Calculated properties

[r2SCAN] Ga₂Ni₃Mg₂ (R-3m, no. 166): ρλ product along the least favorable axis = 13.4 ×10⁻¹⁶ Ω m²
[r2SCAN] CrV₄Ti (P2₁/m, no. 11): ρλ product along the least favorable axis = 25.7 ×10⁻¹⁶ Ω m², transport spin polarization P_t = 0.0 %
[r2SCAN] PdInGa2 (Cmcm): ρλ product along the least favorable axis = 16.7 ×10⁻¹⁶ Ω m²
[r2SCAN] NiY₇Se₅ (Cmcm, no. 63): ρλ product along the least favorable axis = 41.2 ×10⁻¹⁶ Ω m²
[r2SCAN] HfCoGa2 (I4mm): ρλ product along the least favorable axis = 85.7 ×10⁻¹⁶ Ω m²
[r2SCAN] Ca2LaCu9 (R-3m): ρλ product along the least favorable axis = 17.8 ×10⁻¹⁶ Ω m²
[r2SCAN] GaIrBa₄ (C2/c, no. 15): ρλ product along the least favorable axis = 126 ×10⁻¹⁶ Ω m², transport spin polarization P_t = -74 %
[r2SCAN] AlMn₃Mg₂S₈ (C2/m, no. 12): ρλ product along the least favorable axis = 85.1 ×10⁻¹⁶ Ω m², transport spin polarization P_t = 45 %
[r2SCAN] CuPt₁₂Mg₃ (P4/mmm, no. 123): ρλ product along the least favorable axis = 9.37 ×10⁻¹⁶ Ω m²
[r2SCAN] MnNbB₂ (Pnma, no. 62): ρλ product along the least favorable axis = 32.5 ×10⁻¹⁶ Ω m²
[r2SCAN] Bi₂Pd₇Se₂ (C2/m, no. 12): ρλ product along the least favorable axis = 27.2 ×10⁻¹⁶ Ω m²
[r2SCAN] RhY₂Ge (P2₁/m, no. 11): ρλ product along the least favorable axis = 33.0 ×10⁻¹⁶ Ω m²
[r2SCAN] PtNi₄Fe₃ (Pmma, no. 51): ρλ product along the least favorable axis = 14.4 ×10⁻¹⁶ Ω m², transport spin polarization P_t = 82 %
[r2SCAN] Mn₂Ca₂Si₂C (C2/m, no. 12): ρλ product along the least favorable axis = 106 ×10⁻¹⁶ Ω m²
[r2SCAN] LaTiB4 (P6/mmm): ρλ product along the least favorable axis = 25.0 ×10⁻¹⁶ Ω m²
[r2SCAN] Y2IrSi (P21/m): ρλ product along the least favorable axis = 30.4 ×10⁻¹⁶ Ω m²
[r2SCAN] ZnRh₃Mn₂ (Cmmm, no. 65): ρλ product along the least favorable axis = 29.5 ×10⁻¹⁶ Ω m²
[r2SCAN] ReWTi (Cmcm, no. 63): ρλ product along the least favorable axis = 19.4 ×10⁻¹⁶ Ω m²
[r2SCAN] PtTm₃ (Pnma, no. 62): ρλ product along the least favorable axis = 32.2 ×10⁻¹⁶ Ω m², transport spin polarization P_t = 1 %
[r2SCAN] ZrZn5 (Cmmm): ρλ product along the least favorable axis = 14.2 ×10⁻¹⁶ Ω m²
[r2SCAN] Au₅PdCa (I-4m2, no. 119): ρλ product along the least favorable axis = 25.4 ×10⁻¹⁶ Ω m²
[r2SCAN] In₂AuPdSr (P4/nmm, no. 129): ρλ product along the least favorable axis = 31.6 ×10⁻¹⁶ Ω m²
[r2SCAN] Ag₂Ti (P6/mmm, no. 191): ρλ product along the least favorable axis = 12.2 ×10⁻¹⁶ Ω m²
[r2SCAN+rVV10] PtLa₃NTe (P2₁/m, no. 11): ρλ product along the least favorable axis = 219 ×10⁻¹⁶ Ω m²
[r2SCAN] BiAg₈Se₆ (R-3, no. 148): ρλ product along the least favorable axis = 66.0 ×10⁻¹⁶ Ω m²
[r2SCAN] GaCuY₂Ge₂ (Pmm2, no. 25): ρλ product along the least favorable axis = 23.3 ×10⁻¹⁶ Ω m²
[r2SCAN] Mo₂W₃V (Cmmm, no. 65): ρλ product along the least favorable axis = 9.62 ×10⁻¹⁶ Ω m²
[r2SCAN] Al₂RhHf (Cmcm, no. 63): ρλ product along the least favorable axis = 28.0 ×10⁻¹⁶ Ω m²
[r2SCAN] CuPtFe₂ (Cmmm, no. 65): ρλ product along the least favorable axis = 10.5 ×10⁻¹⁶ Ω m², transport spin polarization P_t = 52 %